Crystal  Space group  System  Method  Remark  Surface formation energy [J/m2]
BaSr₂O₃  Immm  (100) facet, 7.4 Å thin film  GGA-PBEsol  -  0.95
Hf6RuPb2  P-62m  (10-10) surface  r²SCAN  -  1.41
AgGaSi₂P₄  I4̄  (100) facet  r²SCAN  -  1.03
MnP-type MoAs  Pnma  (101) surface  r²SCAN  -  1.13
Y₂Ge  P6̄2m  (101̄0) facet  GGA-PBEsol  -  1.08
Ni2FeCrO5  C2/m  (100) surface  r2SCAN+U  -  1.07
BiSc5Se4  Immm  (011) surface  r²SCAN  -  0.65
monoclinic FeAsO4  P21/c  (001) surface, 11.0 Å film  r²SCAN  not the ground state  1.42
HfPtSi  Pnma  (210) facet  r²SCAN  -  1.86
Cu2InAlS4  I-42m  (001) surface, ending in half a plane of Cu over 2 S  r²SCAN  -  0.39
Cu₄CdZnGe₂O₈  Pbcm  (010) facet  r²SCAN  -  0.72
Ti2SnO6  P42/mnm  (100) surface  r²SCAN  -  1.03